Computed values

When CsTiP₂O₇ in No. 14 is calculated with r²SCAN+U, the effective density of valence states at 300 K is 1.2e+21 per cm³, the distance to the next valence band of its spin is 0.00 eV and the distance to the valence top of the other spin is 2.48 eV.